Crystal; Space group; System; Functional; Remark; Result; measured
Co5Ni4Rh; P1; -; r2SCAN; -; E_form 0.0 eV/atom; -
Na2PS4Tl; No. 121; -; r²SCAN+rVV10; doubtful; directionally averaged hole effective mass (harmonic mean) 0.744 mₑ; -
Pb4SnS5; I4/mmm; -; r²SCAN+rVV10; -; E(VB) − E(VB−1) 0.57 eV; -
BiCaCl6Tl; No. 163; -; r²SCAN+rVV10; -; E_form -1.7 eV/atom; -
Fe9LuY2; No. 166; -; r2SCAN; doubtful: it includes the strain energy of another functional's geometry; E_form 0.0 eV/atom; -
IrSiY2; No. 38; -; r2SCAN; -; net magnetic moment μ 0.0 μ_B/atom; -
Sb2SrZn2; No. 164; -; HSE06 + spin-orbit coupling; -; "σ/τ (undoped, 300 K) 0.10 ×10¹⁸ per Ω m s; σ/τ (undoped, 600 K) 1.1 ×10¹⁸ per Ω m s; σ/τ (undoped, 900 K) 3.0 ×10¹⁸ per Ω m s"; -
CoIrGa2; Fm-3m; -; r2SCAN; -; "slope of ln(magnetic moment) vs. ln(volume) 1.81; modulus of hydrostatic compression 199 GPa"; -
PtSbAs; P213; -; r2SCAN; -; mean atomic volume 20 Å³ per atom; -
zircon-type ErO4P; -; Ca_{Er}; r²SCAN with HSE06 band edges; "further charges may be stable; 4f levels left out"; "(1-/0) level relative to the valence band maximum 1.20 eV; (1-/0) level's depth below the conduction band minimum 6.88 eV"; -
In2La3Sc; No. 72; -; r2SCAN; -; "Drude plasma energy ħΩ_p 2.02 eV; vF,rms 2.98 ×10⁵ m/s; electrical resistivity times electron MFP 39.7 ×10⁻¹⁶ Ω m²; lowest free-carrier plasma energy 1.45 eV; largest intraband plasma frequency 2.34 eV; ρ0λ along the best axis 29.9 ×10⁻¹⁶ Ω m²"; -
HfOTi2; No. 65; -; r2SCAN; -; "free-carrier plasma frequency 3.8 eV; ⟨v_F²⟩^(1/2) 0.41 ×10⁶ m/s; logarithmic average phonon frequency ω_log 25 meV; root-mean-square phonon energy ħω_2 weighted by electron–phonon coupling 30 meV; electron-phonon coupling constant λ times mean square phonon energy 260 meV²; energy below which phonons contribute 50% of the EPC constant λ 26 meV"; -
AlLaSn; No. 187; -; r2SCAN; -; "main component Vzz of the EFG tensor at La 2.83 ×10²¹ V/m²; La-site field-gradient asymmetry parameter 0.00; unsigned quadrupole coupling constant (QCC) of La 14.1 MHz; La NQR frequency ν_NQR (highest line) 3.02 MHz; main component Vzz of the EFG tensor at Al -0.73 ×10²¹ V/m²; Al-site field-gradient asymmetry parameter 0.00"; -
Cl9Cs3Fe2; No. 164; -; r²SCAN+U+rVV10 shifted to the HSE06 gap; -; "real part of the refractive index at 589 nm with the electric field perpendicular to c 2.02; refractive index n in the crystallographic c direction at λ = 589 nm 1.99"; -
HfNi3; No. 59; -; PBEsol; -; elastic-constant Debye temperature TD 366.6 K; -
C3Cr2Sc2; No. 12; -; r2SCAN; -; "main component Vzz of the EFG tensor at Sc 2.17 ×10²¹ V/m²; Sc-site field-gradient asymmetry parameter 0.25; unsigned quadrupole coupling constant (QCC) of Sc 11.6 MHz; Sc NQR frequency ν_NQR (highest line) 2.46 MHz; main component Vzz of the EFG tensor at Cr -7.03 ×10²¹ V/m²; Cr-site field-gradient asymmetry parameter 0.21"; -
Pb; Fm-3m; -; r2SCAN; -; electrical resistivity at 300 K 18 μΩ-cm; resistivity = 20.6 μΩ cm (fcc, 293 K)
AlAs2In; No. 160; -; r²SCAN+rVV10; -; "unsigned quadrupole coupling constant (QCC) of Al 0.951 MHz; Al NQR frequency ν_NQR (highest line) 0.285 MHz"; -
ScGe(010) (Cmcm) on MnIr(110) (P4/mmm); -; -; r²SCAN+rVV10; -; "ideal work of separation 3.77 J/m²; shortest film–substrate distance 2.52 angstrom; ΔΦ (ScGe relative to MnIr) -2.17 eV"; -
CaCo4Y; No. 216; -; r2SCAN; -; "colour parameter L* 82; a* coordinate in CIELAB color space 1; color parameter b* 6; colour coordinate C* (CIELAB) 6"; -
melt-quenched amorphous Nb2O5-TiO2-WO3-SiO2 (21.2 mol% TiO2, 16.7 mol% WO3 and 10.6 mol% SiO2, balance Nb2O5); -; -; r²SCAN+rVV10; "a learned potential made the glass; the cells have voids"; "average Born effective charge of Nb 6.12 e; average Born effective charge of O -2.38 e; average Born effective charge of Si 4.18 e; average Born effective charge of Ti 5.18 e; average Born effective charge of W 5.81 e"; -
Ba4O10Sn3; No. 64; -; r2SCAN; -; static relative permittivity 25; -
monoclinic ZrO2; P21/c; Ga on Zr's site next to Sc on Zr's site; PBE0; the host may rearrange around Ga_Zr–Sc_Zr(0); (2-/0) level relative to the valence band maximum 1.91 eV; -
URhGe2; Immm; -; r2SCAN; -; "U 6d electron count per atom (filled states) 2.6; occupied U 6d band centre relative to EF -3.19 eV; U 5f electron count per atom (filled states) 2.9; occupied U 5f band centre relative to EF -0.69 eV; Rh 4d electron count per atom (filled states) 8.3; occupied Rh 4d band centre relative to EF -3.08 eV"; -